Simulation summary

We ran DFT-r2SCAN on Cu₄HfSe₄ (No. 121) (remark: signs depend on the cell's orientation) and found that its linear electro-optic coefficient r63 is 1.97 pm/V and its linear electro-optic coefficient r41 is 1.68 pm/V.
When ordered Ba₁.₅Sr₀.₅MgSi₂O₇ (No. 8) is calculated with DFT-r2SCAN (remark: signs depend on the cell's orientation), the linear electro-optic coefficient r11 is 0.43 pm/V, the linear electro-optic coefficient r42 is 0.37 pm/V, the linear electro-optic coefficient r21 is -0.32 pm/V, the linear electro-optic coefficient r51 is -0.28 pm/V, the linear electro-optic coefficient r23 is 0.26 pm/V and the linear electro-optic coefficient r62 is -0.17 pm/V.
We ran DFT-r2SCAN on CsNbB₂O₆ (No. 31) (remark: signs depend on the cell's orientation) and found that its linear electro-optic coefficient r33 is -2.25 pm/V, its linear electro-optic coefficient r13 is 1.63 pm/V, its linear electro-optic coefficient r51 is -0.75 pm/V, its linear electro-optic coefficient r23 is 0.65 pm/V and its linear electro-optic coefficient r42 is -0.07 pm/V.
We ran DFT-r2SCAN on PbAl₂O₄ (lead aluminate) (No. 40) (remark: signs depend on the cell's orientation) and found that its linear electro-optic coefficient r51 is -3.13 pm/V, its linear electro-optic coefficient r42 is 1.33 pm/V, its linear electro-optic coefficient r13 is -1.25 pm/V, its linear electro-optic coefficient r23 is -0.69 pm/V and its linear electro-optic coefficient r33 is 0.05 pm/V.
When MgInGaSe₄ (No. 82) is calculated with r²SCAN and r²SCAN+rVV10 (remark: signs depend on the cell's orientation), the linear electro-optic coefficient r63 is -3.62 pm/V, the linear electro-optic coefficient r41 is -3.02 pm/V, the linear electro-optic coefficient r13 is 0.91 pm/V and the linear electro-optic coefficient r51 is 0.82 pm/V.
When half-Heusler HfIrSb (No. 216) is calculated with DFT-r2SCAN (remark: signs depend on the cell's orientation), the linear electro-optic coefficient r41 is 1.53 pm/V.
We ran r²SCAN and r²SCAN+rVV10 on Sr₄OI₆ (No. 186) (remark: signs depend on the cell's orientation) and found that its linear electro-optic coefficient r51 is -0.82 pm/V, its linear electro-optic coefficient r13 is -0.40 pm/V and its linear electro-optic coefficient r33 is -0.04 pm/V.
We ran DFT-r2SCAN on BiScIn₂O₆ (No. 146) (remark: signs depend on the cell's orientation) and found that its linear electro-optic coefficient r13 is -1.94 pm/V, its linear electro-optic coefficient r33 is 1.29 pm/V, its linear electro-optic coefficient r22 is -1.03 pm/V, its linear electro-optic coefficient r11 is 0.83 pm/V, its linear electro-optic coefficient r51 is 0.37 pm/V and its linear electro-optic coefficient r41 is 0.20 pm/V.
When Li₄Be₃(PO₄)₃Br (No. 218) is calculated with DFT-r2SCAN (remark: signs depend on the cell's orientation), the linear electro-optic coefficient r41 is -0.36 pm/V.
We ran DFT-r2SCAN on Nd₃GaO₆ (No. 36) (remark: signs depend on the cell's orientation) and found that its linear electro-optic coefficient r33 is 2.00 pm/V, its linear electro-optic coefficient r51 is -1.33 pm/V, its linear electro-optic coefficient r23 is -1.32 pm/V, its linear electro-optic coefficient r13 is -1.22 pm/V and its linear electro-optic coefficient r42 is -0.91 pm/V.
When Sm₃AgSiS₇ (No. 173) is calculated with DFT-r2SCAN (remark: signs depend on the cell's orientation), the linear electro-optic coefficient r33 is 1.26 pm/V, the linear electro-optic coefficient r13 is -0.35 pm/V, the linear electro-optic coefficient r41 is 0.13 pm/V and the linear electro-optic coefficient r51 is 0.13 pm/V.
We ran DFT-r2SCAN on AgAl₃As₂Se₂ (No. 115) (remark: signs depend on the cell's orientation) and found that its linear electro-optic coefficient r51 is -1.28 pm/V and its linear electro-optic coefficient r13 is -0.86 pm/V.